First-principles data

Ti<sub>5</sub>Co<sub>4</sub>Al (P4/mmm), (110) in-plane biaxial strain of -1% | PBEsol | strain component in the direction normal to (110) 1.055 %
NiPdAuZn<sub>3</sub> (I4/mmm), (110) in-plane biaxial strain of +1.5% | r2SCAN | strain component in the direction normal to (110) -1.507 %